r2SCAN+rVV10 run on BaIn [R-3m, no. 166] finished: interlayer sliding barrier = 2.27 meV/Å^2, energy barrier for interlayer sliding at the more resistant gap if two exist = 2.27 meV/Å^2
HSEsol run on beta-Ga2Se3 finished: formation enthalpy = -0.70 eV atom⁻¹; vs observed: Ga2Se3 (phase not stated): formation enthalpy = -406 kJ/mol (298 K, emf cell)
r2SCAN+rVV10 run on LuSb3Se6 [P21/c, no. 14] finished: formation enthalpy = -0.71 eV atom⁻¹
r²SCAN run on K3HoSi2O7 [P63/mcm], at 300 K finished: median mean free path of heat-carrying phonons = 19 nm, v_median of heat-carrying phonons = 3.3 km/s, κ-weighted median phonon relaxation time = 4.5 ps
r2SCAN+U run on Ca2CoPtO6 [P-1, no. 2] finished: max. atomic-sphere spin moment ms = 2.89 μ_B
HSE06 run on ZrFeSb [P63mc, no. 186], (11-20) slab, film 10.8 angstroms in thickness finished: electron work function = 4.02 eV
HSE06 run on NdP3O9 [C2221] (remark: without spin-orbit coupling) finished: minimum vertical separation between the two lowest conduction bands near the CBM (HSE06, up to 5 eV) = 0.02 eV
r2SCAN+rVV10 run on Sr8Bi4OF2 [I4/mmm, no. 139], (1 0 3) slab, SrO termination above Sr, from the bulk band edges finished: CBM depth below vacuum = 1.06 eV
PBEsol+D3(BJ) run on K2ZnCdF6 [P4/mmm], 1 + 1 superlattice (remark: doubtful: it includes the strain energy of another functional's geometry) finished: formation enthalpy = -2.48 eV atom⁻¹
r²SCAN run on Pd5Ge [C2/m, no. 12] finished: bare plasma frequency ωpl = 5.09 eV, rms band velocity at the Fermi level = 5.21 ×10⁵ m/s, ρ0λ product = 10.6 ×10⁻¹⁶ Ω m², minimum plasma frequency = 4.43 eV, maximum plasma frequency = 5.42 eV, ρλ product along the best axis = 8.58 ×10⁻¹⁶ Ω m²
r²SCAN run on Ag3(PO4)2 [P1, no. 1] finished: energy above the ground-state hull = 92 meV per atom, E_coh per atom = 4.23 eV atom⁻¹, mass density = 4.50 g/cm³
r2SCAN+rVV10 with HSE06 band edges run on Cu2MoS4 [P-42m], Mg on Cu's site (remark: further charges may be stable) finished: 0–0 transition energy for hole capture starting from charge state 0 = 0.89 eV, reorganisation energy λ for hole capture by a centre of charge 0 = 0.09 eV, peak emission energy Eem for hole capture at charge 0 (if radiative) = 0.80 eV, PL band width W(300 K) for hole capture by the 0 state = 0.16 eV
r²SCAN run on Mg2CuAgAs2 [Pm, no. 6] finished: mean Bader atomic volume of magnesium = 6.3 Å³, mean Bader atomic volume of copper = 17.2 Å³, mean Bader atomic volume of silver = 23.5 Å³, mean Bader atomic volume of arsenic = 28.9 Å³
PET-OMat-S (machine-learned potential) run on La3Ni2N6 [I4/mmm, no. 139] finished: C44 = 48.62 GPa, Poisson's ratio (Hill) = 0.341, polycrystalline longitudinal elastic wave velocity vl = 5.689 km/s, isotropic aggregate VS = 2.795 km/s, elastic Debye temperature θD = 393.7 K
HSE06 run on PtCrO2 [R-3m, no. 166] finished: maximum absolute local magnetic moment on Cr (atomic-sphere integration) = 2.43 μ_B
r2SCAN+rVV10 run on CsYCdI6 [P312, no. 149] finished: nearest-neighbour bond length d(Cd–I) = 3.00 Å, nearest-neighbour bond length d(Y–I) = 3.03 Å, nearest-neighbour bond length d(Cs–I) = 3.77 Å